Within DFT-LDA, tetragonal AgAlO₂ (silver aluminate) in I4̄2d is found to have an energy per atom referenced to the R3̄m structure of 182.3 meV atom⁻¹.